Q: What does r2SCAN with HSE06 band edges give for a Bi substitutional on Pb (BiPb) in Pb2(BO3)Br (space group P321) (remark: further charges may be stable)?
A: The (+1/-1) defect level above the top of the valence band is 3.18 eV and the (+1/-1) defect level below the bottom of the conduction band is 1.10 eV.

Q: What does HSE06 hybrid DFT give for a C substitutional on Sb (CSb) in Ba4TiSb4 (space group P42/nmc)?
A: The (+1/-1) defect level above the top of the valence band is 0.42 eV and the (+1/-1) defect level below the bottom of the conduction band is 0.67 eV.

Q: What does HSE06 hybrid DFT give for a Li substitutional on Be (LiBe) in MgBeO2 (space group Pna21) (remark: further charges may be stable)?
A: The (+1/0) defect level above the top of the valence band is 0.89 eV, the (+1/0) defect level below the bottom of the conduction band is 5.67 eV, the (0/-1) defect level above the top of the valence band is 1.14 eV and the (0/-1) defect level below the bottom of the conduction band is 5.41 eV.

Q: What does r2SCAN with HSE06 band edges give for a Nb substitutional on Ti (NbTi) in La2TiO5 (space group Pnma)?
A: The (+1/0) defect level above the top of the valence band is 4.26 eV, the (+1/0) defect level below the bottom of the conduction band is 0.87 eV, the (0/-1) defect level above the top of the valence band is 4.50 eV and the (0/-1) defect level below the bottom of the conduction band is 0.62 eV.

Q: What does HSE06 hybrid DFT give for the H–S complex (H_i–S_P) in zinc blende GaP (space group F-43m)?
A: The (+2/0) defect level above the top of the valence band is 0.62 eV and the (+2/0) defect level below the bottom of the conduction band is 1.62 eV.

Task: estimate the PBE0 result for the Ga–Al complex (GaGe–AlGe) in rutile GeO2 (remark: the host may rearrange around Al_Ge–Ga_Ge(+1)).
Answer: (+1/0) defect level above the top of the valence band 0.41 eV

Q: What does DD-RSH-CAM give for a H interstitial (H_i) in perovskite LaYO3 (remark: further charges may be stable)?
A: The (+1/-1) defect level above the top of the valence band is 4.62 eV and the (+1/-1) defect level below the bottom of the conduction band is 3.02 eV.

Q: What does DD-RSH-CAM give for a S monovacancy (VS) in tetradymite (Bi2Te2S) (remark: further charges may be stable)?
A: The (+2/+1) defect level above the top of the valence band is 0.65 eV, the (+2/+1) defect level below the bottom of the conduction band is 0.00 eV, the (+1/0) defect level above the top of the valence band is 0.65 eV and the (+1/0) defect level below the bottom of the conduction band is 0.00 eV.

Task: estimate the DD-RSH-CAM result for interstitial H in Cu6As4S9 (space group P1).
Answer: (+1/-1) defect level above the top of the valence band 0.52 eV and (+1/-1) defect level below the bottom of the conduction band 0.76 eV

Task: estimate the HSE06 hybrid DFT result for the vacancy–Mg complex (VO–MgSc) in cubic Sc2O3.
Answer: (+1/0) defect level above the top of the valence band 3.92 eV, (+1/0) defect level below the bottom of the conduction band 1.78 eV, (0/-1) defect level above the top of the valence band 4.65 eV and (0/-1) defect level below the bottom of the conduction band 1.04 eV

Q: What does DD-RSH-CAM give for an As monovacancy (VAs) in ordered Ca3BiAs0.5P0.5 (space group P21/c)?
A: The (+3/+2) defect level above the top of the valence band is 0.06 eV, the (+3/+2) defect level below the bottom of the conduction band is 1.42 eV, the (+2/+1) defect level above the top of the valence band is 0.70 eV, the (+2/+1) defect level below the bottom of the conduction band is 0.79 eV, the (+1/0) defect level above the top of the valence band is 1.49 eV and the (+1/0) defect level below the bottom of the conduction band is 0.00 eV.

Task: estimate the HSE06 hybrid DFT result for a Ru monovacancy (VRu) in BiRuSe (space group P21/c) (remark: further charges may be stable).
Answer: (+1/0) defect level above the top of the valence band 0.39 eV, (+1/0) defect level below the bottom of the conduction band 0.56 eV, (0/-1) defect level above the top of the valence band 0.47 eV, (0/-1) defect level below the bottom of the conduction band 0.47 eV, (-1/-2) defect level above the top of the valence band 0.58 eV and (-1/-2) defect level below the bottom of the conduction band 0.36 eV